According to r2SCAN, monoclinic Nb3Te2 in P2_1/m has a free-carrier plasma energy without interband screening of 2.63 eV, a smallest eigenvalue of the unscreened plasma frequency tensor of 1.99 eV, a lowest plasmon energy of 19.56 eV, a fraction of incident sunlight absorbed by an opaque specimen of 48 %, a visible light transmittance of a 10 nm film of 23 % and a hyperbolic bandwidth of 0.00 eV.
According to r2SCAN with spin–orbit coupling, orthorhombic AlPSe2S2 in P222 has a S (undoped, τ ∝ 1/DOS, 900 K) of 115 μV K⁻¹.
At the r2SCAN+U level, MnZrSnO6 in P42nm (at 600 K) shows a 50% thermal conductivity accumulation frequency at 100 nm grain size of 106 cm⁻¹ and a 90% thermal conductivity accumulation frequency at 100 nm grain size of 260 cm⁻¹.
According to r2SCAN+rVV10, orthorhombic NaLiGeBr4 in Imma has an electron effective mass for density of states calculations of 1.1 m_e, a N_C (300 K) of 2.8e+19 per cm³, an energy separation between the two lowest conduction bands of 0.68 eV, an effective mass of a hole (m*_h) of 1.3 m_e, a density-of-states mass m_d* for holes of 1.7 m_e and an effective density of states in the valence band at 300 K of 5.6e+19 per cm³.
According to LDA, a substitutional hafnium impurity at the gallium site (Hf_{Ga}) in wurtzite gallium arsenide (doped with 6.25% hafnium) (remark: doubtful) has a net μ_spin per cell of 0.358 μB and a highest spin moment of any atom of 0.158 μB.
At the r2SCAN+U level, triclinic Fe3F8·2H2O in P-1 shows an effective density of states in the valence band at 300 K of 1.2e+21 per cm³, a VB1–VB2 splitting in the spin channel of the VBM of 2.96 eV and a depth of the opposite-spin valence-band top below the VBM of 1.56 eV.
At the the learned potential PET-OMATPES, at its own relaxed structure and not DFT's level, monoclinic SrCoSc2S6 in Cm shows a MLIP-relaxed volume of 19.84 Å^3/atom, an E_f (MLIP energies, MLIP-relaxed geometries) of -1.666 eV/atom and a formation energy with respect to competing phases, with relaxations and energies from the same ML interatomic potential of 79 meV atom⁻¹.
According to r2SCAN, cubic RhAl2 in Fd-3m has a Fermi-level density of states of 0.37 per eV per atom.